First-principles data

| compound | symmetry | method | remark | result |
|---|---|---|---|---|
| WRu2Co | R-3m | r²SCAN | - | cell volume (hexagonal axes) 166.4 Å³; number of formula units Z 3; volume per atom 13.86 Å³ |
| KNaO | P4/nmm, No. 129 | r²SCAN | - | cell volume (Z = 2) 96.72 Å³; volume per atom 16.12 Å³ |
| MnPt2Al | Cmmm, No. 65 | HSE | not the ground state | cell volume 118.0 Å³; number of formula units Z 2; volume per atom 14.75 Å³ |
| Zr2Nb3Si4 | P2_1/c, No. 14 | r²SCAN | - | cell volume (18 atoms) 300.2 Å³; volume per atom 16.68 Å³ |
| CsIrGe | Cmcm, No. 63 | r²SCAN | - | cell volume (Z = 4) 450.5 Å³ |
| ordered K0.75Li0.25Ge | Pnma, No. 62 | GGA-PBEsol | - | cell volume (32 atoms) 917.4 Å³ |
| Nb3W | R-3m | PET-MAD-S 1.6 (machine-learned potential) | - | cell volume (hexagonal axes) 210.0 Å³; number of formula units Z 3 |
| metallic silver | - | PET-OMat-S (machine-learned potential) | - | cell volume (4 atoms) 71.46 Å³ |
| cubic potassium metaniobate | - | vdW-DF-cx | - | cell volume 65.31 Å³; number of atoms in the cell 5 |
| AsOF | P2_1, No. 4 | SevenNet-0+D3(BJ) (machine-learned potential) | - | cell volume 101.2 Å³; number of formula units Z 2 |
| Ir6NiRu | Cmmm, No. 65 | MACE-MPA-0 (machine-learned potential) | - | cell volume (Z = 2) 224.6 Å³ |
| C14H9CuN6S | Ama2, No. 40 | r²SCAN+rVV10 | - | cell volume 1309 Å³; number of formula units Z 4 |